First-principles data

- YbCuBi (space group P63mc): r2SCAN + spin-orbit coupling (remark: The undoped crystal's own electrons and holes change the coefficient by 10 μV/K or more up to 10²¹ per cm³ at 300 K, up to 10²¹ at 600 K and up to 10²¹ at 900 K, and the second set's often at heavier doping and lower temperature too. Those values, of which some even have their sign reversed, hang on the overlap, and on giving electrons and holes the same relaxation time. r2SCAN can close a real gap. HSE06 gives these bands no gap) intrinsic conductivity normalised by the relaxation time τ at 300 K 54 ×10¹⁸ per Ω m s, intrinsic conductivity normalised by the relaxation time τ at 600 K 87 ×10¹⁸ per Ω m s, intrinsic conductivity normalised by the relaxation time τ at 900 K 120 ×10¹⁸ per Ω m s